First-principles data

Task: estimate the r2SCAN meta-GGA result for cubic SrTiO₃ (space group Pm-3m).
Answer: net magnetic moment 0.00 μB per formula unit

Task: estimate the r2SCAN+U result for monoclinic Gd₂MoO₆ (remark: the magnetic order is undecided).
Answer: magnetic moment 0.00 μB/formula unit

Q: What does r2SCAN+rVV10 give for Co2PtS3 (space group P-4m2)?
A: The net magnetic moment is 0.00 μB per formula unit.

Q: What does PBE+U give for monoclinic LiMnOF₂ (space group C2/c) (remark: another spin order may be lower)?
A: The total spin moment is 4.0 μB per formula unit.